Calculated properties

Calculations on B5P2As2Sb (Imm2, orthorhombic) with GFN1-xTB (tight binding) yield a unit-cell volume (Z = 2) of 264.9 Å³.

Calculations on Na2VHO2 (C2/m, monoclinic) with r²SCAN+U yield a unit-cell volume of 131.6 Å³, a number of atoms in the cell of 12 and a volume per atom of 10.97 Å³.

Calculations on hcp Nb (P63/mmc) with DFT-HSE06 yield a unit-cell volume (2 atoms) of 36.77 Å³ and a volume per atom of 18.38 Å³.

Calculations on FeNiSn (F-43m, cubic) with MS-PBEl yield a unit-cell volume (Z = 4) of 196.0 Å³ and a volume per atom of 16.33 Å³.

With DFT-r2SCAN, we obtain for La3Au3AsP2H3 (R3, rhombohedral) a unit-cell volume (hexagonal axes) of 652.5 Å³ and a number of atoms in the cell of 36.

Calculations on LaSi2 (P4132) with DFT-PBEsol yield a unit-cell volume (Z = 4) of 258.5 Å³ and a volume per atom of 21.55 Å³.

With r²SCAN0, we obtain for YFe3 (R-3m, rhombohedral) a unit-cell volume (hexagonal axes, 36 atoms) of 615.6 Å³ and a volume per atom of 17.10 Å³.

With r²SCAN+rVV10, we obtain for MoP (P-6m2, hexagonal) a unit-cell volume of 28.66 Å³ and a number of atoms in the cell of 2.

With r²SCAN+U, we obtain for CoAl3O6 (R-3c, rhombohedral) a unit-cell volume (hexagonal axes, 120 atoms) of 1021 Å³ and a volume per atom of 8.510 Å³.

With DFT-r2SCAN, we obtain for BaCa2Mg (P4mm) a unit-cell volume of 170.5 Å³ and a number of formula units Z of 1.

Calculations on Tl2CoVF7 (Imma) with PBE+U yield a unit-cell volume (44 atoms) of 719.0 Å³.

With r²SCAN+rVV10, we obtain for MoCr4In (F-43m, cubic) a unit-cell volume of 319.3 Å³, a number of formula units Z of 4 and a volume per atom of 13.30 Å³.

With HSE12s, we obtain for LaAu4Ag2 (I4/mmm, tetragonal) a unit-cell volume of 287.0 Å³, a number of atoms in the cell of 14 and a volume per atom of 20.50 Å³.

With optB86b-vdW, we obtain for Sr2N (Fd-3m, cubic) a unit-cell volume (48 atoms) of 1341 Å³.

With r²SCAN+rVV10, we obtain for Rb3SmSc2Te6 (C2/m, monoclinic) a unit-cell volume of 841.9 Å³ and a number of atoms in the cell of 24.

With DFT-PBEsol, we obtain for BaSrZrTiO6 (I-4, tetragonal) a unit-cell volume of 263.7 Å³ and a number of formula units Z of 2.

Calculations on BaHfS3 (I4/mcm, tetragonal) with DFT-PBE yield a unit-cell volume of 493.9 Å³, a number of atoms in the cell of 20 and a volume per atom of 24.69 Å³.

Calculations on Li3Mn2CrO6 (C2/m, monoclinic) with r²SCAN+U yield a unit-cell volume of 215.3 Å³ and a number of formula units Z of 2.

With r²SCAN+rVV10, we obtain for MgZnF4 (C2/m, monoclinic) a unit-cell volume of 140.5 Å³ and a number of atoms in the cell of 12.

Calculations on SrBi (Cmcm, orthorhombic) with DFT-r2SCAN yield a unit-cell volume of 298.0 Å³, a number of formula units Z of 4 and a volume per atom of 37.25 Å³.

With DFT-r2SCAN, we obtain for CoCu7Be8 (Pm-3m, cubic) a unit-cell volume of 151.4 Å³, a number of atoms in the cell of 16 and a volume per atom of 9.460 Å³.

Calculations on PtTl2 (I4/mcm) with PET-OMat-S (machine-learned potential) yield a unit-cell volume (Z = 4) of 282.4 Å³.

With B3LYP, we obtain for ZnInPS (R3m, rhombohedral) a unit-cell volume (hexagonal axes) of 289.0 Å³ and a number of formula units Z of 3.

Calculations on rocksalt SrTe (Fm-3m, cubic) with optB86b-vdW yield a unit-cell volume (Z = 4) of 294.1 Å³ and a volume per atom of 36.76 Å³.